Calculated properties

Calculations on Ag2SrZn (R3m) with r2SCAN+rVV10 yield a unit-cell volume (hexagonal axes) of 286.1 Å³ and a number of atoms in the cell of 12. Calculations on WTeO6 (Pmma) with DFT-r2SCAN yield a conventional cell volume (16 atoms) of 215.3 Å³. Calculations on AlBP2 (Pmn21) with MACE-MPA-0 (machine-learned potential) yield a unit cell volume (Z = 2) of 126.0 Å³ and a volume per atom of 15.75 Å³. Calculations on Mg4O8SiTi (P3m1) with DFT-PBEsol yield a cell volume V (Z = 1) of 152.4 Å³ and a volume per atom of 10.88 Å³. Calculations on Sr3Mg2CoO6 (C2) with rigid-ion Morse (force field) yield a unit cell volume of 377.2 Å³ and a number of atoms in the cell of 24. With WC, we obtain for Sr2SnGeP4 (I-4) a volume of the conventional unit cell of 403.9 Å³ and a number of formula units Z of 2. Calculations on CsLiO4Te (I-4) with DFT-r2SCAN yield a cell volume of 286.9 Å³ and a number of atoms in the cell of 14. Calculations on Bi12SiO20 (I23) with DFT-HSE06 yield a volume of the unit cell (Z = 2) of 1051 Å³.